Computed values

When ordered Cd$_{0.75}$Hg$_{0.25}$Te (Pm, no. 6) (+3% strain applied along the [010] axis) is calculated with PBE, the energy relative to the unstrained cell is 3.447 meV/atom and the uniaxial stress, positive in tension is 1.036 GPa.
We ran PET-OMat-S (machine-learned potential) on NaCl-type calcium sulphide (+0.8% biaxial strain parallel to (111)) and found that its energy relative to the unstrained cell is 0.998 meV/atom and its mean in-plane stress, positive in tension is 0.851 GPa.
When Mg2Si (Fm-3m) (+3% uniaxial strain along [001]) is calculated with PBE, the energy relative to the unstrained cell is 6.346 meV/atom and the uniaxial stress, positive in tension is 3.134 GPa.
When zinc-blende indium(III) phosphide (-2.4% strain applied along the [110] axis) is calculated with GFN1-xTB (tight binding), the energy relative to the unstrained cell is 3.520 meV/atom and the uniaxial stress, positive in tension is -1.772 GPa.
We ran PET-MAD-S 1.6 (machine-learned potential) on anatase TiO2 (I41/amd) (+4.5% biaxial strain in the (110) plane, other dimensions held) and found that its energy relative to the unstrained cell is 50.63 meV/atom and its mean in-plane stress, positive in tension is 14.77 GPa.
When Hf$_{2}$Au (I4/mmm, no. 139) (+0.8% biaxial strain parallel to (001)) is calculated with PET-OMAD-S (machine-learned potential), the energy relative to the unstrained cell is 0.447 meV/atom and the mean in-plane stress, positive in tension is 0.454 GPa.
We ran PBEsol on AuIn$_{2}$ (Fm$\bar{3}$m, no. 225) (+3% biaxial strain parallel to (111)) (remark: doubtful) and found that its energy relative to the unstrained cell is 13.77 meV/atom.
We ran GFN1-xTB (tight binding) on wurtzite silicon carbide (uniaxially strained by +2.4% along [0001], zero transverse strain) and found that its energy relative to the unstrained cell is 9.130 meV/atom and its uniaxial stress, positive in tension is 10.58 GPa.
When ordered AlP$_{0.5}$As$_{0.5}$ (P$\bar{4}$m2, no. 115) (+4.5% biaxial strain parallel to (001)) is calculated with LDA, the energy relative to the unstrained cell is 30.23 meV/atom and the mean in-plane stress, positive in tension is 4.868 GPa.
When rock-salt MgS (Fm-3m) (+3% shear strain between [110] and [001]) is calculated with PBE, the energy relative to the unstrained cell is 2.719 meV/atom and the shear stress is 1.625 GPa.
We ran PBE+D3(BJ) on fluorite-type strontium chloride (+0.5% biaxial strain parallel to (110)) and found that its energy relative to the unstrained cell is 0.252 meV/atom and its mean in-plane stress, positive in tension is 0.273 GPa.
We ran PET-OMAD-S (machine-learned potential) on zinc-blende gallium(III) arsenide (uniaxially strained by +2.4% along [110], zero transverse strain) and found that its energy relative to the unstrained cell is 4.751 meV/atom and its uniaxial stress, positive in tension is 2.713 GPa.